DFT results

rhombohedral Na3CrH6 (#148) by HSE06 → magnetic moment 3.0 μB/formula unit
cubic Sc2C (#227) by r2SCAN → magnetic moment 0.00 μB/formula unit
hexagonal Co3Rh (#194) by r2SCAN → magnetic moment 6.4 μB/formula unit
α-Mg3As2 by r2SCAN → magnetic moment 0.00 μB/formula unit
cubic BaSrCaFeS6 (#216) by HSE06 (remark: another spin order may be lower) → magnetic moment 4.00 μB/formula unit
orthorhombic BaCrN3 (#63) by r2SCAN → magnetic moment 1.01 μB/formula unit
monoclinic PbTa2N2Cl6 (#12) by r2SCAN+rVV10 → magnetic moment 0.00 μB/formula unit
trigonal Co7Au2 (#162) by PBEsol (remark: another spin order may be lower) → magnetic moment 11.65 μB/formula unit